r2SCAN meta-GGA predicts that tetragonal scandium orthoniobate [I4₁/a, No. 88] (no spin) has a formation enthalpy of -3.3 eV/atom. DFT (PBEsol) predicts that triclinic YSc₂GaN₄ [P1, No. 1] has a calculated bandgap of 0.5 eV. phonons alone in PBEsol, at 300 K predicts that cubic Sc₂RhIr [Fm-3m, No. 225] has an electronic mean free path ℓ at T = 300 K of 47.8 nm. r2SCAN meta-GGA gives Pt4Zn3Ge5 [P-4m2] a solar absorptance of a flat surface of 29 %, a quasi-static Q_LSPR (−ε1/ε2) at 633 nm of 0.89, a reflectivity R(λ = 633 nm) of 71 %, a daylight transmittance at a film thickness of 10 nm of 30 % and a reflectance contrast between polarisations at 633 nm of 1 points. DFT (PBEsol) gives rhombohedral KRhO₂ [R-3m, No. 166] a C33 of 181.4 GPa, a C44 of 60.71 GPa, a Poisson's ratio (Voigt–Reuss–Hill average) of 0.262, a vL (polycrystal) of 6.231 km/s, a speed of sound (shear waves, polycrystal) of 3.536 km/s and a Debye temperature derived from elastic moduli of 506.5 K. DFT (PBE) gives rhombohedral ordered AlP₀.₅As₀.₅ [R3m, No. 160] (on the lattice of Ga2PAs) a static k value of 11. r2SCAN+rVV10 gives tetragonal CaGeP₂ [I-42d, No. 122] a volume per atom of 23 Å^3/atom. PBE+D3(BJ) gives a sheet of Janus SnSSe [P3m1] (2 layers) a cleavage energy Ecl of 0.4 J/m^2.